DFT results

Sc2MoO6 (P42/mnm) by strained cells' levels (r2SCAN, without spin-orbit coupling) -> electron DP constant 1.0 eV